Within GGA-PBEsol, Cd₃MgS₂Te₂ (R3m, rhombohedral) is found to have a heat of formation of -0.60 eV per atom.
Within GGA-PBEsol, the Nb_Mo defect (next to 2 Mo and 6 Ta) in Ta₅Mo₃ (Pmm2, orthorhombic) (1/12 substitution) is found to have a density of states within about 0.4 eV of the Fermi energy of 0.921 states/eV per atom.
Within AMSET (on HSE06's bands), HgCd₂Te₂Se (I-4m2, tetragonal) (wavelength: 850, thickness: 600, diameter: 5, bias: 1.2, gap: G0W0, bands: hse06) is found to have a μe in the photodiode of 959.6 cm²/Vs and a hole drift mobility in the photodiode of 66.9 cm²/Vs.
Within r²SCAN+SOC, AgLaPdPtAl₂ (P2/m, monoclinic) (periodic 1/1 multilayer) is found to have a calculated energy gap of 0.00 eV.
Within rVV10, a neutral Au interstitial in Y3Pt2Au3 (P31m) (24-atom cell) is found to have a density of states within about 0.4 eV of the Fermi energy of 0.538 states/eV per atom.
Within r²SCAN, hexagonal CaAl₂O₄ (for T = 300 K) is found to have a size of cubic forces relative to harmonic forces in per cent for classical thermal motion of 14, a percentage share of four-phonon interactions in the scattering of heat-conducting phonons of 13 and a wave-like tunneling share of κL in percent of 33.
AsOF (P2₁, monoclinic) was studied in rVV10, where its average distance from the As site to its 3 nearest neighbors equals 1.846 Å.
Bi₁₄O₂₀(SO₄) (Cm, monoclinic) was studied in r²SCAN shifted to the HSE06 gap with spin–orbit coupling, where its refractive index n (λ → ∞) equals 2.28, its optical permittivity ε_opt equals 5.22, its index of refraction at 589 nm equals 2.39, its zero-frequency electronic birefringence Δn(0) equals 0.022, its birefringence at 589 nm equals 0.025 and its Abbe value equals 16.
the (110) chalcopyrite MgSnP₂ surface (outermost layer MgSnP₂, subsurface MgSnP₂, from the bulk band edges) was studied in r²SCAN, where its valence band maximum below the vacuum level equals 5.61 eV.
Within r²SCAN+rVV10, C₂H₅KN₃O₄PS (P-1, triclinic) is found to have a shear elastic modulus of 8.8 GPa, a modulus of elasticity in tension of 22.8 GPa, a Poisson's ratio σ of 0.30, a ρ_calc of 1.95 g/cc, a K of 17.7 GPa and a universal elastic anisotropy index of 2.6.
Y₂O₂(O₂) (C2/m, monoclinic) was studied in r²SCAN, where its bulk modulus B0 equals 149 GPa.
Within r²SCAN+rVV10, SnGe₃Se₃Te (Pm, monoclinic) is found to have a lattice constant a of 4.726 Å, a b of 3.949 Å, a c-axis length of 11.12 Å and a lattice angle β of the conventional cell of 90.54 °.